Simulation summary

La2NiO4 [I4/mmm], neutral O vacancy, site 4c at 0 0.5 0, O-rich by r²SCAN+U (remark: Another defect let the crystal relax to a form that is 4 meV per atom lower, so the crystal is unstable at 0 K, and these numbers are for the undistorted form) -> total magnetic moment change ΔM 0.0 μB
Cr<sub>2</sub>SiO<sub>4</sub> [Fddd, orthorhombic], v<sub>O</sub>[0], O-rich by r²SCAN+U -> total magnetic moment change ΔM 0.0 μB
monoclinic SrNb<sub>2</sub>O<sub>6</sub>, v<sub>Sr</sub>[0], Sr-rich by r²SCAN -> total magnetic moment change ΔM 0.0 μB
Ba<sub>2</sub>VO<sub>4</sub> [P2<sub>1</sub>/c, monoclinic], Va<sub>O</sub>[0], site 4e at 0.29 0.51 0.08, O-rich by r²SCAN+U -> total magnetic moment change ΔM 0.0 μB
spherocobaltite (CoCO<sub>3</sub>), v<sub>O</sub>[0], O-rich by r²SCAN+U -> total magnetic moment change ΔM 0.0 μB
Zr<sub>3</sub>GeO<sub>8</sub> [I-42m, tetragonal], v<sub>Zr</sub>[0], site 4d at 0 0.5 0.25, Zr-rich by r²SCAN -> total magnetic moment change ΔM 0.0 μB
Sr<sub>3</sub>Ni<sub>2</sub>O<sub>6</sub> [R-3c, rhombohedral], v<sub>O</sub>[0], O-rich by r²SCAN+U -> total magnetic moment change ΔM 0.0 μB
Si(CN<sub>2</sub>)<sub>2</sub> [Pn-3m, cubic], v<sub>Si</sub>[0], Si-rich by r²SCAN -> total magnetic moment change ΔM 0.0 μB
SrGa2S4 [Cccm], neutral Sr vacancy, Sr-rich by r²SCAN -> total magnetic moment change ΔM 0.0 μB